Computed values

compound & space group & theory & remark & total magnetic moment [μB per formula unit] \\
\hline
CoNiAl2 & Pm & LAK & another spin order may be lower & 1.26 \\